Simulation summary

Crystal, Symmetry, Functional, Result
CdTi2S4, Fd-3m, DFT-r2SCAN, cell volume V (Z = 8) 1146 Å³
CaSn2, R-3m, SevenNet-0 (machine-learned potential), "cell volume V (hexagonal axes, 9 atoms) 283.5 Å³"
Ba3Dy2O5Cl2, I4/mmm, DFT-r2SCAN, cell volume V 487.2 Å³; number of atoms in the cell 24; volume per atom 20.30 Å³
Heusler HfRu2Sn, Fm-3m, r2SCAN+SOC, cell volume V (16 atoms) 262.3 Å³